Calculated properties

DFT-r2SCAN run on lanthanum molybdenum sulfide (space group No. 148) finished: elastic constant (C15) = 0.3 GPa